formula	symmetry	method	result
NiZrS2	P3m1	DFT (r2SCAN)	unit cell volume 67.96 Å³; number of formula units Z 1; volume per atom 16.99 Å³
LaZnGe	No. 194	OFR2	unit-cell volume (6 atoms) 134.7 Å³